{"formula": "Ba₂IrN", "sg": "I4̄2d, #122", "xc": "r2SCAN+rVV10", "quadrupole coupling size (N) [MHz]": 2.01, "highest NQR line (N) [MHz]": 1.51}
{"formula": "NaSnN", "sg": "P6₃mc, #186", "xc": "MN15", "theoretical band gap [eV]": 3.35}
{"formula": "Nb₂MoO₈", "sg": "P1, #1", "case": "holes", "xc": "r2SCAN + SOC", "Seebeck coefficient at 600 K (doping 1e+18 per cm³) [μV/K]": 743, "Seebeck coefficient at 600 K (doping 1e+19 per cm³) [μV/K]": 545, "Seebeck coefficient at 600 K (doping 1e+20 per cm³) [μV/K]": 348, "Seebeck coefficient at 600 K (doping 1e+21 per cm³) [μV/K]": 159}
{"formula": "Mo₃WO₁₂", "sg": "Cm, #8", "case": "(001)-plane biaxial strain: -2.4%", "xc": "HISS", "theoretical smallest direct gap [eV]": 2.428}